Simulation summary

| Crystal | Space group | Functional | Remark | Result |
|---|---|---|---|---|
| rhombohedral Mg<sub>3</sub>HfRh<sub>4</sub> | R-3m | r2SCAN | - | energy above the hull (EAH) 0.0 meV/atom; cohesion energy 4.89 eV per atom; D(E<sub>F</sub>) 0.39 per eV per atom; band value of the electronic specific heat coefficient 7.36 mJ/(mol K²); crystallographic density D<sub>x</sub> 8.98 g/cm^3; heat of formation with spin-orbit effects included -0.734 eV per atom |
| trigonal Ba<sub>6</sub>AgAs | P-31c | r2SCAN | - | energy above the hull (EAH) 55 meV/atom; cohesion energy 2.68 eV per atom; D(E<sub>F</sub>) 0.60 per eV per atom; band value of the electronic specific heat coefficient 11.36 mJ/(mol K²); crystallographic density D<sub>x</sub> 3.75 g/cm^3 |
| Fe2CoGaN | P4/mmm | r2SCAN | - | energy above the hull (EAH) 282 meV/atom; cohesion energy 4.42 eV per atom; D(E<sub>F</sub>) 0.56 per eV per atom; band value of the electronic specific heat coefficient 6.55 mJ/(mol K²); crystallographic density D<sub>x</sub> 7.85 g/cm^3 |
| hexagonal Ca<sub>2</sub>Zn<sub>3</sub>Al | P6<sub>3</sub>/mmc | r2SCAN | - | energy above the hull (EAH) 0.0 meV/atom; cohesion energy 2.36 eV per atom; D(E<sub>F</sub>) 0.32 per eV per atom; band value of the electronic specific heat coefficient 4.44 mJ/(mol K²); crystallographic density D<sub>x</sub> 4.22 g/cm^3 |
| tetragonal WAl<sub>14</sub> | P4<sub>2</sub>/mnm | r2SCAN | - | energy above the hull (EAH) 103 meV/atom; cohesion energy 3.85 eV per atom; D(E<sub>F</sub>) 0.42 per eV per atom; band value of the electronic specific heat coefficient 15.0 mJ/(mol K²); crystallographic density D<sub>x</sub> 3.89 g/cm^3; heat of formation with spin-orbit effects included 0.035 eV per atom |
| rhombohedral V<sub>3</sub>Ru<sub>2</sub>Ga<sub>2</sub> | R-3m | r2SCAN | - | energy above the hull (EAH) 16 meV/atom; cohesion energy 5.04 eV per atom; D(E<sub>F</sub>) 0.28 per eV per atom; band value of the electronic specific heat coefficient 4.55 mJ/(mol K²); crystallographic density D<sub>x</sub> 8.66 g/cm^3 |
| RhAuZn4 | Immm | r2SCAN | - | energy above the hull (EAH) 73 meV/atom; cohesion energy 2.72 eV per atom; D(E<sub>F</sub>) 0.23 per eV per atom; band value of the electronic specific heat coefficient 3.30 mJ/(mol K²); crystallographic density D<sub>x</sub> 10.96 g/cm^3; heat of formation with spin-orbit effects included -0.267 eV per atom |
| AgZn2Ga4 | P1 | r2SCAN | - | energy above the hull (EAH) 104 meV/atom; cohesion energy 2.37 eV per atom; D(E<sub>F</sub>) 0.30 per eV per atom; band value of the electronic specific heat coefficient 4.90 mJ/(mol K²); crystallographic density D<sub>x</sub> 7.01 g/cm^3 |
| monoclinic Pd<sub>8</sub>AsP<sub>2</sub> | Cm | r2SCAN | - | energy above the hull (EAH) 44 meV/atom; cohesion energy 4.29 eV per atom; D(E<sub>F</sub>) 0.38 per eV per atom; band value of the electronic specific heat coefficient 9.9 mJ/(mol K²); crystallographic density D<sub>x</sub> 9.93 g/cm^3 |
| cubic Co<sub>4</sub>AuSe<sub>8</sub> | F-43m | r2SCAN | - | energy above the hull (EAH) 47 meV/atom; cohesion energy 3.54 eV per atom; D(E<sub>F</sub>) 0.64 per eV per atom; band value of the electronic specific heat coefficient 19.6 mJ/(mol K²); crystallographic density D<sub>x</sub> 6.95 g/cm^3; heat of formation with spin-orbit effects included -0.268 eV per atom |
| hexagonal TbHg<sub>3</sub> | P6<sub>3</sub>/mmc | r2SCAN | 4f levels left out | energy above the hull (EAH) 0.0 meV/atom; D(E<sub>F</sub>) 0.46 per eV per atom; band value of the electronic specific heat coefficient 4.32 mJ/(mol K²); crystallographic density D<sub>x</sub> 13.52 g/cm^3; heat of formation with spin-orbit effects included -0.464 eV per atom |
| Ni3Cu | Cmmm | r2SCAN | - | energy above the hull (EAH) 45 meV/atom; cohesion energy 4.42 eV per atom; D(E<sub>F</sub>) 0.98 per eV per atom; band value of the electronic specific heat coefficient 9.24 mJ/(mol K²); crystallographic density D<sub>x</sub> 9.29 g/cm^3 |
| monoclinic Cu<sub>2</sub>InSe<sub>2</sub>S | Cc | r2SCAN | - | energy above the hull (EAH) 2 meV/atom; cohesion energy 3.51 eV per atom; D(E<sub>F</sub>) 0.49 per eV per atom; band value of the electronic specific heat coefficient 6.90 mJ/(mol K²); crystallographic density D<sub>x</sub> 5.47 g/cm^3 |
| Ag3Au4Ga2 | C2/m | r2SCAN | - | energy above the hull (EAH) 15 meV/atom; cohesion energy 3.23 eV per atom; D(E<sub>F</sub>) 0.26 per eV per atom; band value of the electronic specific heat coefficient 5.58 mJ/(mol K²); crystallographic density D<sub>x</sub> 13.44 g/cm^3; heat of formation with spin-orbit effects included -0.125 eV per atom |
| trigonal Ti<sub>8</sub>In<sub>4</sub>CN<sub>3</sub> | P-3m1 | r2SCAN | - | energy above the hull (EAH) 0.0 meV/atom; cohesion energy 5.42 eV per atom; D(E<sub>F</sub>) 0.54 per eV per atom; band value of the electronic specific heat coefficient 20.3 mJ/(mol K²); crystallographic density D<sub>x</sub> 6.41 g/cm^3 |
| rhombohedral Cs<sub>2</sub>PaMo<sub>3</sub>O<sub>12</sub> | R-3m | r2SCAN | - | energy above the hull (EAH) 58 meV/atom; cohesion energy 5.74 eV per atom; D(E<sub>F</sub>) 0.33 per eV per atom; band value of the electronic specific heat coefficient 14.0 mJ/(mol K²); crystallographic density D<sub>x</sub> 5.50 g/cm^3; heat of formation with spin-orbit effects included -2.487 eV per atom |
| GdMnBr | P-3m1 | r2SCAN+rVV10 | - | energy above the hull (EAH) 52 meV/atom; cohesion energy 4.05 eV per atom; D(E<sub>F</sub>) 0.27 per eV per atom; band value of the electronic specific heat coefficient 1.89 mJ/(mol K²); crystallographic density D<sub>x</sub> 6.29 g/cm^3 |
| rhombohedral LaNi<sub>2</sub>Ir | R-3m | r2SCAN | - | energy above the hull (EAH) 46 meV/atom; cohesion energy 5.50 eV per atom; D(E<sub>F</sub>) 0.34 per eV per atom; band value of the electronic specific heat coefficient 3.24 mJ/(mol K²); crystallographic density D<sub>x</sub> 10.16 g/cm^3; heat of formation with spin-orbit effects included -0.416 eV per atom |
| hexagonal Zr<sub>4</sub>AuSnC<sub>2</sub> | P-6m2 | r2SCAN | - | energy above the hull (EAH) 44 meV/atom; cohesion energy 6.41 eV per atom; D(E<sub>F</sub>) 0.56 per eV per atom; band value of the electronic specific heat coefficient 10.64 mJ/(mol K²); crystallographic density D<sub>x</sub> 8.33 g/cm^3; heat of formation with spin-orbit effects included -0.830 eV per atom |
| monoclinic Mn<sub>2</sub>Te<sub>3</sub> | C2/m | r2SCAN+rVV10 | - | energy above the hull (EAH) 13 meV/atom; cohesion energy 3.35 eV per atom; D(E<sub>F</sub>) 0.31 per eV per atom; band value of the electronic specific heat coefficient 3.65 mJ/(mol K²); crystallographic density D<sub>x</sub> 6.20 g/cm^3; heat of formation with spin-orbit effects included -0.458 eV per atom |
| Mg2Ir2Si | Immm | r2SCAN | - | energy above the hull (EAH) 12 meV/atom; cohesion energy 5.09 eV per atom; D(E<sub>F</sub>) 0.37 per eV per atom; band value of the electronic specific heat coefficient 4.35 mJ/(mol K²); crystallographic density D<sub>x</sub> 9.25 g/cm^3; heat of formation with spin-orbit effects included -0.609 eV per atom |
| hexagonal FrGaGe | P-6m2 | r2SCAN | - | energy above the hull (EAH) 0.0 meV/atom; D(E<sub>F</sub>) 0.016 per eV per atom; band value of the electronic specific heat coefficient 0.12 mJ/(mol K²); crystallographic density D<sub>x</sub> 6.04 g/cm^3; heat of formation with spin-orbit effects included -0.205 eV per atom |
| cubic AuZn<sub>7</sub> | Fm-3m | r2SCAN | - | energy above the hull (EAH) 58 meV/atom; cohesion energy 1.75 eV per atom; D(E<sub>F</sub>) 0.31 per eV per atom; band value of the electronic specific heat coefficient 5.84 mJ/(mol K²); crystallographic density D<sub>x</sub> 9.30 g/cm^3; heat of formation with spin-orbit effects included -0.037 eV per atom |
| MnPdPt2 | I4/mmm | r2SCAN | - | energy above the hull (EAH) 33 meV/atom; cohesion energy 5.11 eV per atom; D(E<sub>F</sub>) 1.10 per eV per atom; band value of the electronic specific heat coefficient 10.36 mJ/(mol K²); crystallographic density D<sub>x</sub> 15.31 g/cm^3; heat of formation with spin-orbit effects included -0.422 eV per atom |
| rhombohedral YNiCu<sub>2</sub>Ga<sub>4</sub> | R-3m | r2SCAN | - | energy above the hull (EAH) 105 meV/atom; cohesion energy 3.85 eV per atom; D(E<sub>F</sub>) 0.37 per eV per atom; band value of the electronic specific heat coefficient 6.96 mJ/(mol K²); crystallographic density D<sub>x</sub> 7.37 g/cm^3 |
| tetragonal HoCu4Al8 | I4/mmm, #139 | r2SCAN | - | energy above the hull (EAH) 0.0 meV/atom; D(E<sub>F</sub>) 0.25 per eV per atom; band value of the electronic specific heat coefficient 7.7 mJ/(mol K²); crystallographic density D<sub>x</sub> 5.44 g/cm^3 |
| hexagonal TbCd<sub>3</sub> | P6<sub>3</sub>/mmc | r2SCAN | - | energy above the hull (EAH) 0.0 meV/atom; D(E<sub>F</sub>) 0.46 per eV per atom; band value of the electronic specific heat coefficient 4.36 mJ/(mol K²); crystallographic density D<sub>x</sub> 8.89 g/cm^3 |
| La2IrGa10 | I4/mmm | r2SCAN | - | energy above the hull (EAH) 0.0 meV/atom; cohesion energy 3.93 eV per atom; D(E<sub>F</sub>) 0.29 per eV per atom; band value of the electronic specific heat coefficient 8.8 mJ/(mol K²); crystallographic density D<sub>x</sub> 7.65 g/cm^3; heat of formation with spin-orbit effects included -0.595 eV per atom |
| tetragonal YbCr<sub>4</sub>Al<sub>8</sub> | I4/mmm | r2SCAN | - | energy above the hull (EAH) 5 meV/atom; cohesion energy 3.72 eV per atom; D(E<sub>F</sub>) 0.38 per eV per atom; band value of the electronic specific heat coefficient 11.6 mJ/(mol K²); crystallographic density D<sub>x</sub> 4.69 g/cm^3; heat of formation with spin-orbit effects included -0.282 eV per atom |
| rhombohedral Ta<sub>2</sub>CrCo<sub>3</sub> | R-3m | r2SCAN | - | energy above the hull (EAH) 80 meV/atom; cohesion energy 5.65 eV per atom; D(E<sub>F</sub>) 0.82 per eV per atom; band value of the electronic specific heat coefficient 11.64 mJ/(mol K²); crystallographic density D<sub>x</sub> 12.46 g/cm^3; heat of formation with spin-orbit effects included -0.063 eV per atom |
| monoclinic Fe<sub>2</sub>ICl<sub>6</sub> | C2/c | r2SCAN+U+rVV10 | - | energy above the hull (EAH) 119 meV/atom; D(E<sub>F</sub>) 0.11 per eV per atom; band value of the electronic specific heat coefficient 2.25 mJ/(mol K²); crystallographic density D<sub>x</sub> 2.70 g/cm^3; heat of formation with spin-orbit effects included -0.818 eV per atom |
| orthorhombic MgZr<sub>5</sub>Rh<sub>6</sub> | Immm | r2SCAN | - | energy above the hull (EAH) 54 meV/atom; cohesion energy 6.04 eV per atom; D(E<sub>F</sub>) 0.69 per eV per atom; band value of the electronic specific heat coefficient 19.6 mJ/(mol K²); crystallographic density D<sub>x</sub> 8.79 g/cm^3 |